First-principles data

At the r²SCAN+DMFT on the frontier bands at 300 K, paramagnetic level, pyrochlore Lu2V2O7 (bands: r2scan, kelvin: 300) shows a paramagnet's gap by DMFT on the frontier bands of 1.97 eV and a paramagnet's lasting local moment along one axis by DMFT on the frontier bands of 1 μB.